Computed values

Calculations on PbNb₃S₆ (lead niobium sulfide) [P6₃/mcm] with r2SCAN meta-GGA yield a difference in reflectivity between polarization directions at a wavelength of 555 nm of 7 points.
With GGA-PBEsol, we obtain for the Li-Zn-Ga compound Li₂ZnGa [F-43m] (wavelength: 555, thickness: 10) a difference in reflectivity between polarization directions at a wavelength of 555 nm of 0 points.